B0.4Mo0.34W0.16Si0.1 glass / r2SCAN (remark: a learned potential made the glass) / vibrational entropy at 300 K: 2.60 k_B per atom / zero-point energy: 62.8 meV/atom